Computed values

| compound | space group | method | Wad on MgO(001) (r2SCAN) [J m-2] | Wad/W_coh on MgO(001) (r2SCAN) |
|---|---|---|---|---|
| cubic In7Pt3 | Im-3m, No. 229 | r²SCAN | 0.38 | 0.20 |